Q: What does PET-MAD, harmonic, on a structure that the potential relaxed and DFT didn't give for HfZnP (space group P3m1)?
A: The lowest zone-center optical phonon frequency (MLIP, imaginary shown as negative) is 10 1/cm, the highest zone-centre mode wavenumber from an ML force field neglecting LO/TO splitting is 386 1/cm, the lowest vibrational wavenumber among modes that double the unit cell (machine-learned force field, negative when imaginary) is 5 1/cm, the frequency of the most unstable phonon mode with a machine-learned interatomic potential (negative, or 0 if all modes are stable) is 0 1/cm, the highest phonon frequency from a machine-learned interatomic potential is 400 1/cm and the MLIP-predicted mean phonon wavenumber is 194 1/cm.